| formula | space group | functional | result |
|---|---|---|---|
| BiScSe3 | Pnma | DFT-PBE | conventional cell volume (20 atoms) 503.2 Å³; volume per atom 25.16 Å³ |
| B3 beryllium monosulfide | - | PET-OMAD-S (machine-learned potential) | conventional cell volume 113.4 Å³; number of formula units Z 4 |
| TiGe | #129 | DFT-PBEsol | conventional cell volume (4 atoms) 63.71 Å³ |
| BaCsSbBr6 | #149 | DFT-r2SCAN | conventional cell volume (Z = 1) 418.8 Å³ |
| ordered MgTe0.75Se0.25 | #215 | PET-MAD-S 1.6 (machine-learned potential) | conventional cell volume 253.9 Å³; number of atoms in the cell 8 |
| FeCoZnCuS4 | #82 | r2SCAN+rVV10 | conventional cell volume 290.6 Å³; number of atoms in the cell 16 |
| Al2InGa4N7 | #160 | DFT-r2SCAN | conventional cell volume (hexagonal axes) 399.3 Å³; number of atoms in the cell 42 |
| Sn3Se2S2 | C2/m | r2SCAN+rVV10 | conventional cell volume (14 atoms) 359.2 Å³; volume per atom 25.66 Å³ |
| AlInSb2 | #59 | BEEF-vdW | conventional cell volume 211.8 Å³; number of formula units Z 2 |
| TiPt2Se6 | P-3m1 | PBE+D3(BJ) | conventional cell volume (9 atoms) 184.4 Å³ |
| IrSrRbH6 | #216 | SevenNet-l3i5 (machine-learned potential) | conventional cell volume (36 atoms) 497.9 Å³; volume per atom 13.83 Å³ |
| Ga3Al4P5As2 | #160 | PET-OMat-S (machine-learned potential) | conventional cell volume (hexagonal axes, Z = 3) 909.0 Å³; volume per atom 21.64 Å³ |
| BaLaTe2 | R-3m | HSEsol+SOC | conventional cell volume (hexagonal axes, Z = 3) 439.3 Å³ |
| Cu3SiS4 | #31 | DFT-r2SCAN | conventional cell volume 278.7 Å³; number of atoms in the cell 16 |
| Ni3Hf | #221 | SOGGA | conventional cell volume 49.25 Å³; number of formula units Z 1; volume per atom 12.31 Å³ |
| VCo5Ni6 | Immm | DFT-r2SCAN | conventional cell volume (Z = 2) 259.0 Å³; volume per atom 10.79 Å³ |
| PtLaGe3 | #107 | SevenNet-l3i5 (machine-learned potential) | conventional cell volume (10 atoms) 207.1 Å³ |
| NiRuSi2 | #31 | DFT-PBE | conventional cell volume (Z = 2) 104.0 Å³ |
| GaIn2BN4 | #121 | MS1 | conventional cell volume (16 atoms) 186.4 Å³ |
| Mn4CsNCl6 | #6 | r2SCAN+U+rVV10 | conventional cell volume (Z = 1) 294.2 Å³; volume per atom 24.52 Å³ |
| GaPdRuTi | #119 | DFT-HSE06 | conventional cell volume (8 atoms) 113.8 Å³ |
| Al5Ru | #38 | MACE-MPA-0 (machine-learned potential) | conventional cell volume 180.7 Å³; number of formula units Z 2 |
| Os2Np | #227 | DFT-r2SCAN | conventional cell volume 431.0 Å³; number of atoms in the cell 24; volume per atom 17.96 Å³ |
| ordered Ba0.5Sr0.5Mg2 | #216 | DFT-r2SCAN | conventional cell volume 783.7 Å³; number of atoms in the cell 24 |